Simulation summary

Rh(001)/SnO2(110) was studied in r2SCAN+rVV10 (remark: this method failed a lab check: a work of adhesion's change between two substrates), where its work of separation equals 1.99 J/m², its work of adhesion (at most twice the metal's surface energy) equals 1.99 J/m² and its contact angle equals 111 degrees.
Within r2SCAN+rVV10, I-42d CuInSe2(101) covered by P4/nmm ThOTe(001) is found to have a work of separation of 0.191 J/m², a shortest distance across of 3.53 Å and an interface dipole of -0.00634 eV.
Within r2SCAN+rVV10, Im-3m Cr(100) on R32 Ni3Se2(10-11) is found to have a work of separation of 2.42 J/m², a shortest distance across of 2.45 Å and a contact potential of -0.79 eV.
I4/m Ga2Te5(101) covered by F-43m SiGe(110) was studied in r2SCAN+rVV10, where its work of separation equals 1.21 J/m², its shortest distance across equals 2.45 Å and its interface dipole equals 0.479 eV.
Within r2SCAN+rVV10, P-4m2 InGaP2(100) [zincblende (110)] covered by Fm-3m PtSn2(111) (remark: this method failed a lab check: work of separation) is found to have a work of separation of 0.98 J/m².
R-3m Sb2Te3(0001) covered by Cm AlGa3N4(010) [wurtzite (11-20)] was studied in r2SCAN+rVV10, where its work of separation equals 0.47 J/m², its shortest distance across equals 2.86 Å and its interface dipole equals 0.62 eV.
Within r2SCAN+rVV10, Fm-3m Xe(111) covered by I4/mmm In(101) (remark: this method failed a lab check: work of separation) is found to have a work of separation of 0.165 J/m².
Within r2SCAN+rVV10, Ia-3 Gd2O3(110) covered by Fm-3m LaP(100) is found to have a work of separation of 0.965 J/m², a shortest distance across of 2.27 Å and an interface dipole of 1.17 eV.
Within r2SCAN+rVV10, Fm-3m Rh2P(111) on P21/m TaSe3(001) is found to have a work of separation of 1.28 J/m², a shortest distance across of 2.46 Å and a contact potential of -0.84 eV.
F-43m GaN(110) covered by Ia-3 Dy2O3(110) was studied in r2SCAN+rVV10, where its work of separation equals 1.68 J/m², its shortest distance across equals 1.88 Å and its interface dipole equals -2.26 eV.
Within r2SCAN+rVV10, Rh(111)/ZnWO4(010) (remark: this method failed a lab check: a work of adhesion's change between two substrates) is found to have a work of separation of 1.22 J/m², a work of adhesion (at most twice the metal's surface energy) of 1.22 J/m² and a contact angle of 123 degrees.
Within r2SCAN+rVV10, C2/c Ba2ZnO3(001) covered by Fm-3m Au(100), fit 2 (remark: this method failed a lab check: work of separation) is found to have a work of separation of 0.969 J/m².